optB88-vdW run on MgS2O6 (R3) finished: volume of the unit cell (hexagonal axes, 27 atoms) = 358.5 Å³
CHGNet 0.3.0 (machine-learned potential) run on pseudocubic cadmium indium selenide finished: unit cell volume = 220.3 Å³, number of atoms in the cell = 7
DFT (r2SCAN) run on PrFeN2 (Cmcm) finished: unit cell volume (Z = 4) = 214.4 Å³, volume per atom = 13.40 Å³
vdW-DF2 run on theta-tantalum mononitride (P-6m2) finished: volume of the conventional unit cell (2 atoms) = 23.13 Å³
r2SCAN+U run on Fe4O5 (C2/m) finished: cell volume (Z = 2) = 203.8 Å³, volume per atom = 11.32 Å³
DFT (PBE) run on LaNi3B2 (P6/mmm) finished: cell volume (Z = 1) = 71.64 Å³
hybrid DFT (HSE06) run on lanthanum orthoarsenate (I41/a) finished: conventional cell volume (24 atoms) = 318.5 Å³
DFT (PBEsol) run on WTa2Al8 (C2/m) finished: conventional cell volume = 339.5 Å³, number of atoms in the cell = 22, volume per atom = 15.43 Å³